Within r²SCAN, Cu3 Te12 Zr5 in P3̄m1 is found to have a total magnetic moment of 0.00 μB/formula unit.

As1 Ce4 S3 in I4/mmm was studied in PBEsol (remark: the magnetic order is undecided), where its total magnetic moment equals 0.00 μB/formula unit.

Within r2SCAN+rVV10, Cs1 Ga1 Se3 in P2₁/c is found to have a total magnetic moment of 0.00 μB/formula unit.

Within r²SCAN, Sr3La2Bi2Sc2O7 in I4/mmm is found to have a total magnetic moment of 0.00 μB/formula unit.

La2LuThN4 in P2/m was studied in r²SCAN, where its total magnetic moment equals 0.00 μB/formula unit.

V5Fe5Si6 in Amm2 was studied in PBE, where its total magnetic moment equals 5.9 μB/formula unit.

Within r²SCAN, Ag1 Sc1 Sn1 in P6₃mc is found to have a total magnetic moment of 0.00 μB/formula unit.

CoPt2Ni in I4/mmm was studied in r2SCAN+rVV10, where its total magnetic moment equals 3.84 μB/formula unit.

hexagonal MnPtGa in P6₃/mmc was studied in r²SCAN, where its total magnetic moment equals 4.07 μB/formula unit.

Cu2 Ge1 Ni1 in P3̄m1 was studied in r²SCAN (remark: the magnetic order is undecided), where its total magnetic moment equals 0.30 μB/formula unit.

Within PBEsol, K3 Mo1 S4 in I4̄3m (remark: another spin order may be lower) is found to have a total magnetic moment of 0.72 μB/formula unit.

Within r2SCAN+rVV10, SrBr₂·H₂O in Pnma is found to have a total magnetic moment of 0.00 μB/formula unit.

Within r2SCAN+U, Co1 Ni6 O7 in R3m is found to have a total magnetic moment of 0.00 μB/formula unit.

Bi1 Cl6 Y1 in P6̄ was studied in r²SCAN, where its total magnetic moment equals 0.00 μB/formula unit.

Within r2SCAN+rVV10, Mg3 P2 Se2 Sn1 in Pnma is found to have a total magnetic moment of 0.00 μB/formula unit.

Ba2 Ga1 O6 Sb1 in Fm3̄m was studied in r²SCAN, where its total magnetic moment equals 0.00 μB/formula unit.